Q: What does r2SCAN+rVV10 give for MnTe₄Ti [P3̄m1]?
A: The wavenumber of the lowest-lying optical phonon at the Brillouin zone centre (negative if imaginary) is 21.96 cm-1.

Q: What does r2SCAN+rVV10 give for BiI₃PbTe [P4̄m2] (temperature: 300)?
A: The c-axis κ_lat at 300 K from first-principles Boltzmann transport (r²SCAN) is 0.47 W/(m K).

Task: estimate the HSE06 hybrid DFT result for RbI2 [I4/mmm].
Answer: theoretical Eg (direct) 2.12 eV, theoretical band gap in the presence of spin-orbit coupling 1.91 eV and theoretical SOC-corrected minimum direct gap 1.94 eV

Task: estimate the r2SCAN meta-GGA result for the (001) surface plane of S₄SnV [P2₁/c] (slab thickness = 12.4 Å) (remark: doubtful).
Answer: vacuum work function 5.08 eV

Q: What does r2SCAN meta-GGA give for lithium trisilicate (Li₂Si₃O₇) [Pbcm]?
A: The hull distance is 1 meV per atom, the cohesive energy per atom is 5.97 eV atom⁻¹ and the ρ_calc is 2.44 g/cm3.

Q: What does r2SCAN meta-GGA give for BeLiSb [P6₃mc]?
A: The ratio of bulk modulus to shear modulus is 1.15, the longitudinal acoustic velocity is 5.28 km s⁻¹, the shear wave velocity is 3.35 km s⁻¹, the average sound velocity is 3.69 km s⁻¹, the ΘD is 427 K and the κL,min is 1.0 W/(m K).

Q: What does r2SCAN meta-GGA give for the (310) surface of Sn4GePI [I-4]?
A: The surface energy γ is 0.33 J m-2.

Task: estimate the HSE06 hybrid DFT result for In3Al3Sb2As4 [P3m1] (at 2 GPa).
Answer: cell volume per atom 26.9 Å³ per atom

Q: What does r2SCAN meta-GGA give for EuZn₁₃ [Fm3̄c]?
A: The K0 is 88 GPa.

Task: estimate the r2SCAN+D3(BJ) result for C₂Cl₁₆Si₆ [P1̄] (at 3 GPa).
Answer: wavenumber of the lowest-lying optical phonon at the Brillouin zone centre (negative if imaginary) 40.50 cm-1

Task: estimate the DFT (PBEsol) result for Pd7Cu [Fm-3m].
Answer: K0 200 GPa

Task: estimate the r2SCAN meta-GGA result for SrTb2S4 [Pnma].
Answer: average electron effective mass 0.55 mₑ

Task: estimate the r2SCAN meta-GGA result for Ni₂RhSc₃ [P4/mmm].
Answer: ε2^inter(3 eV) 10 and ε2^inter(5 eV) 12

Task: estimate the r2SCAN+rVV10 result for chalcopyrite lithium gallium telluride.
Answer: mean Li on-site force constant 41 N/m, mean Ga on-site force constant 130 N/m and mean Te on-site force constant 105 N/m

Task: estimate the DD-RSH-CAM result for a fluorine interstitial (Fᵢ) in silver fluorosulfate (AgSO₃F) [P2₁] (remark: further charges may be stable).
Answer: (−1/0) acceptor level above the valence band 2.89 eV and (−1/0) acceptor level below the conduction band 4.48 eV

Q: What does r2SCAN meta-GGA give for Co₃Sn₄ [C2/m]?
A: The ρ_calc is 8.62 g/cm3.